Calculated properties

| Formula | Space group | System | Method | Remark | Result | experimental value |
|---|---|---|---|---|---|---|
| BaSiO3 | R-3m | -4.5% uniaxial strain along [1-100], other dimensions held | M05-2X | - | calculated smallest direct gap 9.860 eV | - |
| Ag5F7 | P-1 | - | PBEsol+U | has imaginary modes; without LO-TO splitting | top optical phonon 386 cm-1 | - |
| Ni | #166 | - | EAM (force field) | - | shear modulus (Hill average) 77.02 GPa; Young's modulus (Hill average) 199.7 GPa; elastic constant C11 303.1 GPa; elastic constant C12 136.2 GPa; elastic constant C13 82.94 GPa; elastic constant C33 272.5 GPa | Ni (Fm-3m): shear modulus = 77 GPa (approximate), Young's modulus = 214 GPa (cold drawn) |
| Gd3TaO7 | #62 | - | r²SCAN | - | calculated least direct gap 3.86 eV; calculated band gap with spin-orbit coupling 3.80 eV | - |
| Mg2VN3 | #36 | - | r²SCAN with HSE06 band edges | - | p type limit above valence band 1.01 eV; n type limit below conduction band -0.46 eV | - |
| TaV2C2 | #166 | - | GGA-PBEsol | - | volume 10.9 Å³/atom | - |
| Mg5CdS6 | #12 | - | r²SCAN | - | elastic constant (C46) -2.3 GPa | - |
| amorphous Sn57In43 oxide | - | - | r²SCAN+rVV10 | a learned potential made the glass | density 6.646 g/cm³; Young's modulus 119.797 GPa; mean coordination of the cations 5.734; mean bond length 2.101 Å; formation energy -1.763 eV/atom | - |
| La6Sb3P2Te | #12 | 121Sb Mössbauer effect | r²SCAN+rVV10 | - | mean isomer shift against InSb 1.06 mm/s | - |
| Mo5B6 | #65 | - | r²SCAN | - | bulk modulus 324 GPa | - |
| CsPb(BF4)3 | #8 | - | HSE | - | calculated band gap 8.54 eV | - |
| Nb8Ni3Ru | #12 | (001) plane strained biaxially by -2% | r²SCAN | - | lowest optical phonon at the zone centre (negative if imaginary) 85.34 cm⁻¹ | - |
| Be2SnGeP4 | #82 | C atom occupying a P lattice site, Δμ at the growth limit of lowest defect ΔH_f | r²SCAN with HSE06 band edges | - | formation energy with Fermi level at valence band top (charge 0) 2.86 eV; formation energy with Fermi level at valence band top (charge -1) 2.90 eV | - |
| TiSi2(010) [Cmcm] deposited on InP(110) [F-43m] | - | - | r²SCAN+rVV10 | - | shortest distance across 2.40 Å; interface dipole -0.66 eV | - |
| C20H12FeN8Pt | #2 | 57Fe Mössbauer effect | r²SCAN+rVV10 | - | isomer shift against α-iron (Fe) 0.24 mm/s; quadrupole splitting (Fe) -0.39 mm/s; field gradient Vzz (Fe) -2.31 ×10²¹ V/m²; field gradient's asymmetry (Fe) 0.23 | - |
| Fe3Co4Ge2 | P-3m1 | - | r²SCAN | - | energy of formation -0.16 eV/atom | - |